First-principles data

Crystal; Symmetry; Method; Result
ScGaAl2S6; C2/c; r²SCAN; "C_v(50 K) 48 J/(mol K); C_v(100 K) 114 J/(mol K); C_v(200 K) 189 J/(mol K); C_v(298 K) 217 J/(mol K); C_v(600 K) 241 J/(mol K); C_v(1000 K) 246 J/(mol K)"
Ni₂GaGe (nickel gallium germanide); P6₃/mmc; PBEsol+DMFT; electronic specific-heat coefficient γ 3.292 mJ/(mol K²)
ZnSeO₃·H₂O; P2₁/c; r²SCAN+rVV10; "C_v(50 K) 24.0 J/(mol K); C_v(100 K) 60.0 J/(mol K); C_v(200 K) 104.8 J/(mol K); C_v(298 K) 129.6 J/(mol K); C_v(600 K) 162.4 J/(mol K); C_v(1000 K) 176.8 J/(mol K)"
intermetallic Fe₃Pb₂; R3̄m; PBEsol+DMFT; electronic specific-heat coefficient γ 170.10 mJ/(mol K²)
SrPd₅P₃ (strontium palladium phosphide); Cmcm; r²SCAN; "energy above the hull (EAH) 25 meV per atom; cohesive energy per atom 4.32 eV atom⁻¹; density of states at the Fermi level 0.35 per eV per atom; bare Sommerfeld coefficient 7.38 mJ/(mol K²); ρ 7.73 g/cm3"
intermetallic Sc₅Co₂Bi; I4/mcm; r²SCAN; "energy above the hull (EAH) 57 meV per atom; cohesive energy per atom 4.33 eV atom⁻¹; density of states at the Fermi level 0.45 per eV per atom; bare Sommerfeld coefficient 8.48 mJ/(mol K²); ρ 5.52 g/cm3; formation energy per atom including spin-orbit coupling -0.332 eV atom⁻¹"
F₆Ge₂Sr; C2/c; r²SCAN; "C_v(50 K) 66.6 J/(mol K); C_v(100 K) 119.7 J/(mol K); C_v(200 K) 174.6 J/(mol K); C_v(298 K) 197.1 J/(mol K); C_v(600 K) 216.9 J/(mol K); C_v(1000 K) 221.4 J/(mol K)"
C₆FeKN₃O₃; R3̄; r²SCAN+rVV10; "C_v(50 K) 77 J/(mol K); C_v(100 K) 130 J/(mol K); C_v(200 K) 202 J/(mol K); C_v(298 K) 242 J/(mol K); C_v(600 K) 290 J/(mol K); C_v(1000 K) 316 J/(mol K)"